First-principles data

Crystal, Space group, Case, Theory, Result
YSb₄Te₇, No. 164, -, r2SCAN+rVV10, R at λ = 450 nm 60 %; R at λ = 550 nm 61 %; R at λ = 633 nm 59 %; R at λ = 650 nm 58 %
pentaniobium trisilicide, No. 140, (114) slab, r2SCAN, surface energy 2.56 J m⁻²
K₂SeCl₄, No. 139, -, LAK, formation energy -1.48 eV/atom
LuAsO4, I41/amd, (310) surface, r2SCAN, surface energy 0.92 J m⁻²